## NbNiRuRh in #47
DFT (r2SCAN) results
unscreened Drude plasma energy: 5.26 eV
smallest principal Drude plasma energy ħω_p: 4.51 eV
lowest-energy plasmon: 9.64 eV
solar absorptance of an opaque sample: 34 %
luminous transmittance of a 10 nm thick film: 8 %
hyperbolic bandwidth: 0.00 eV

## BaPt₂Zn₅ in #71
DFT (r2SCAN) results
unscreened Drude plasma energy: 4.72 eV
smallest principal Drude plasma energy ħω_p: 3.67 eV
lowest-energy plasmon: 10.94 eV
plasmonic FOM (−Re ε/Im ε) at 633 nm: 0.79
solar absorptance of an opaque sample: 34 %
luminous transmittance of a 10 nm thick film: 35 %

## BaCa4Au5 in P4/mmm
DFT (r2SCAN) results
unscreened Drude plasma energy: 5.11 eV
smallest principal Drude plasma energy ħω_p: 4.39 eV
lowest-energy plasmon: 10.44 eV
plasmonic FOM (−Re ε/Im ε) at 633 nm: 1.0
solar absorptance of an opaque sample: 34 %
luminous transmittance of a 10 nm thick film: 58 %

## ordered TaGa₀.₅Al₀.₅ in #63
DFT (r2SCAN) results
unscreened Drude plasma energy: 2.91 eV
smallest principal Drude plasma energy ħω_p: 2.52 eV
lowest-energy plasmon: 19.72 eV
solar absorptance of an opaque sample: 44 %
luminous transmittance of a 10 nm thick film: 21 %
hyperbolic bandwidth: 0.00 eV

## Pd₄CuGa in #65
DFT (r2SCAN) results
unscreened Drude plasma energy: 5.66 eV
smallest principal Drude plasma energy ħω_p: 4.92 eV
plasmonic FOM (−Re ε/Im ε) at 633 nm: 0.60
solar absorptance of an opaque sample: 34 %
luminous transmittance of a 10 nm thick film: 30 %
hyperbolic bandwidth: 0.00 eV

## Mg₆In₅Ge in #10
DFT (r2SCAN) results
unscreened Drude plasma energy: 7.67 eV
smallest principal Drude plasma energy ħω_p: 7.24 eV
lowest-energy plasmon: 11.96 eV
plasmonic FOM (−Re ε/Im ε) at 633 nm: 0.71
solar absorptance of an opaque sample: 17 %
luminous transmittance of a 10 nm thick film: 15 %

## strontium-intercalated graphite (SrC₆)
DFT (r2SCAN) results
unscreened Drude plasma energy: 5.81 eV
smallest principal Drude plasma energy ħω_p: 3.25 eV
lowest-energy plasmon: 3.88 eV
above-plasmon transparency window width: 0.00 eV
plasmonic FOM (−Re ε/Im ε) at 633 nm: 5.5
solar absorptance of an opaque sample: 28 %

## Zr₂PN in #194
DFT (r2SCAN) results
unscreened Drude plasma energy: 2.92 eV
smallest principal Drude plasma energy ħω_p: 2.43 eV
lowest-energy plasmon: 17.88 eV
solar absorptance of an opaque sample: 43 %
luminous transmittance of a 10 nm thick film: 25 %
hyperbolic bandwidth: 0.00 eV

## Sr₂NiIr₃As₄ in #115
DFT (r2SCAN) results
unscreened Drude plasma energy: 3.92 eV
smallest principal Drude plasma energy ħω_p: 2.37 eV
lowest-energy plasmon: 16.91 eV
plasmonic FOM (−Re ε/Im ε) at 633 nm: 0.36
solar absorptance of an opaque sample: 43 %
luminous transmittance of a 10 nm thick film: 42 %

## Cu2ScSb2O4Se2 in I4/mmm
r²SCAN+rVV10 results
unscreened Drude plasma energy: 2.05 eV
smallest principal Drude plasma energy ħω_p: 0.58 eV
lowest-energy plasmon: 1.24 eV
above-plasmon transparency window width: 0.72 eV
solar absorptance of an opaque sample: 67 %
luminous transmittance of a 10 nm thick film: 53 %

## Pd₆In₂Te in #189
DFT (r2SCAN) results
unscreened Drude plasma energy: 3.91 eV
plasmonic FOM (−Re ε/Im ε) at 633 nm: 0.40
solar absorptance of an opaque sample: 39 %
luminous transmittance of a 10 nm thick film: 27 %
hyperbolic bandwidth: 0.00 eV
interband ε_2 averaged over 800–2500 nm: 42

## TiPd₄Pt₃ in #71
DFT (r2SCAN) results
unscreened Drude plasma energy: 4.12 eV
smallest principal Drude plasma energy ħω_p: 3.11 eV
plasmonic FOM (−Re ε/Im ε) at 633 nm: 0.48
solar absorptance of an opaque sample: 30 %
luminous transmittance of a 10 nm thick film: 14 %
hyperbolic bandwidth: 0.00 eV

## Ca3Au2Ga7 in R-3m
DFT (r2SCAN) results
unscreened Drude plasma energy: 5.41 eV
smallest principal Drude plasma energy ħω_p: 4.41 eV
lowest-energy plasmon: 12.75 eV
plasmonic FOM (−Re ε/Im ε) at 633 nm: 0.58
solar absorptance of an opaque sample: 30 %
luminous transmittance of a 10 nm thick film: 22 %

## SrIn₂Sn₃ in #15
DFT (r2SCAN) results
unscreened Drude plasma energy: 4.62 eV
smallest principal Drude plasma energy ħω_p: 3.94 eV
lowest-energy plasmon: 12.12 eV
plasmonic FOM (−Re ε/Im ε) at 633 nm: 0.76
solar absorptance of an opaque sample: 24 %
luminous transmittance of a 10 nm thick film: 16 %

## SrCaPtGa in #38
DFT (r2SCAN) results
unscreened Drude plasma energy: 4.08 eV
smallest principal Drude plasma energy ħω_p: 2.42 eV
lowest-energy plasmon: 7.42 eV
plasmonic FOM (−Re ε/Im ε) at 633 nm: 0.57
solar absorptance of an opaque sample: 43 %
luminous transmittance of a 10 nm thick film: 45 %

## ordered Ti₃Ga₀.₅Al₀.₅ in #187
DFT (r2SCAN) results
unscreened Drude plasma energy: 1.60 eV
smallest principal Drude plasma energy ħω_p: 1.41 eV
lowest-energy plasmon: 16.22 eV
solar absorptance of an opaque sample: 41 %
luminous transmittance of a 10 nm thick film: 20 %
hyperbolic bandwidth: 0.00 eV

## PtCu₂Au₆ in #12
DFT (r2SCAN) results
unscreened Drude plasma energy: 7.03 eV
smallest principal Drude plasma energy ħω_p: 6.66 eV
plasmonic FOM (−Re ε/Im ε) at 633 nm: 0.69
solar absorptance of an opaque sample: 29 %
luminous transmittance of a 10 nm thick film: 34 %
hyperbolic bandwidth: 0.00 eV

## Pd₁₅AuBi₄ in #123
DFT (r2SCAN) results
unscreened Drude plasma energy: 2.42 eV
smallest principal Drude plasma energy ħω_p: 1.88 eV
plasmonic FOM (−Re ε/Im ε) at 633 nm: 0.25
solar absorptance of an opaque sample: 36 %
luminous transmittance of a 10 nm thick film: 15 %
hyperbolic bandwidth: 0.00 eV

## TaNb₂W₃ in #123
DFT (r2SCAN) results
unscreened Drude plasma energy: 7.81 eV
smallest principal Drude plasma energy ħω_p: 7.37 eV
lowest-energy plasmon: 14.65 eV
plasmonic FOM (−Re ε/Im ε) at 633 nm: 0.26
solar absorptance of an opaque sample: 34 %
luminous transmittance of a 10 nm thick film: 24 %

## AuInGa₂ in #11
DFT (r2SCAN) results
unscreened Drude plasma energy: 7.03 eV
smallest principal Drude plasma energy ħω_p: 5.87 eV
lowest-energy plasmon: 12.56 eV
plasmonic FOM (−Re ε/Im ε) at 633 nm: 0.76
solar absorptance of an opaque sample: 22 %
luminous transmittance of a 10 nm thick film: 11 %

## Mg₄Ag₁₅Ga in #123
DFT (r2SCAN) results
unscreened Drude plasma energy: 7.72 eV
smallest principal Drude plasma energy ħω_p: 7.52 eV
lowest-energy plasmon: 7.43 eV
plasmonic FOM (−Re ε/Im ε) at 633 nm: 4.6
solar absorptance of an opaque sample: 14 %
luminous transmittance of a 10 nm thick film: 53 %

## YCuSn in P63mc
DFT (r2SCAN) results
unscreened Drude plasma energy: 1.93 eV
smallest principal Drude plasma energy ħω_p: 1.28 eV
lowest-energy plasmon: 13.65 eV
solar absorptance of an opaque sample: 50 %
luminous transmittance of a 10 nm thick film: 18 %
hyperbolic bandwidth: 0.05 eV

## LaY2Mg3Rh2Pt in Amm2
DFT (r2SCAN) results
unscreened Drude plasma energy: 2.95 eV
smallest principal Drude plasma energy ħω_p: 2.52 eV
lowest-energy plasmon: 11.71 eV
plasmonic FOM (−Re ε/Im ε) at 633 nm: 0.16
solar absorptance of an opaque sample: 39 %
luminous transmittance of a 10 nm thick film: 24 %

## Sc₅Ni₂ in #72
DFT (r2SCAN) results
unscreened Drude plasma energy: 1.88 eV
smallest principal Drude plasma energy ħω_p: 1.56 eV
lowest-energy plasmon: 12.92 eV
solar absorptance of an opaque sample: 48 %
luminous transmittance of a 10 nm thick film: 27 %
hyperbolic bandwidth: 0.00 eV